Formula	Symmetry	Case	Method	Remark	Mean electron effective mass [m_e]	experiment
LuIn2GaN4	P3m1, trigonal	-	PBEsol	-	0.12	-
ZrAsO4	Cm, monoclinic	-	r2SCAN	-	1.20	-
CsIBr6	C2/m, monoclinic	-	WC	doubtful	0.24	-
Na2MgMn2O6	C2/m, monoclinic	-	r²SCAN+U	-	2.40	-
Al8As3Sb5	R3m	-	OFR2	-	0.12	-
Sr2CoSi2O7	P-421m, tetragonal	-	r²SCAN+U	-	0.47	-
GdAuSe2	P-421m	-	r2SCAN	-	0.25	-
NaGeF2Br	P21/m, monoclinic	-	TASK	doubtful	1.08	-
KGeF3	P21/m, monoclinic	-	r2SCAN	doubtful	1.35	-
AgVF6	R-3m, rhombohedral	-	r2SCAN	-	14.00	-
AcCd2BiO6	R3, rhombohedral	ε_biax = -3.6% in the (0001) plane	PBEsol	-	0.26	-
Tl3Ca2SbO6	C2/m, monoclinic	-	r2SCAN	-	0.34	-
Pb5ZrTi4O15	Cmm2	-	r2SCAN	-	1.20	-
Tl3Tm2BiTe6	C2/m, monoclinic	-	r²SCAN+rVV10	-	0.23	-
HfZrSe6	Pm	-	r²SCAN+rVV10	-	0.39	-
Rb2Li2P2Se6	C2/m, monoclinic	-	r²SCAN+rVV10	-	0.54	-
LiInAs2O7	C2, monoclinic	-	r2SCAN	-	0.38	-
CdZn4S2Se3	R3m	-	r2SCAN	-	0.14	-
NaCeMnWO6	R3m	-	r²SCAN+U	-	5.80	-
Cs2PbF6	P-3m1, trigonal	-	LDA	-	1.04	-
FrNa2P	Pmmn, orthorhombic	-	r²SCAN+rVV10	-	0.14	-
LuWN3	P21/m, monoclinic	-	HSE06	-	0.45	-
orthorhombic beryllium silicon nitride	Pna21, orthorhombic	-1.5% biaxial strain parallel to (010), zero out-of-plane strain	PBEsol	-	0.46	-
Ra2PuAmO6	Fm-3m	-	r2SCAN	-	6.10	-
K3VTe4	I-43m	-	r²SCAN+D3(BJ)-ATM	-	0.85	-
Ba2ScTaSe6	Fm-3m	-	r²SCAN+rVV10	-	0.24	-
rock-salt strontium oxide	-	-	PBEsol	-	0.50	electron mass 0.77 m_e (polaron, Hall mobility)
CsRbCaFeH6	P3m1	-	rSCAN	-	0.61	-
BaCa2S3	Immm	-	PBEsol	-	0.47	-
CrO3 (chromium trioxide)	P21/c, monoclinic	-	r²SCAN+rVV10	-	2.20	-
ZnInGaSe2Te2	C2, monoclinic	-	HSE03	doubtful	0.22	-
Sr4Nb2O9	P1, triclinic	-	r2SCAN	-	1.70	-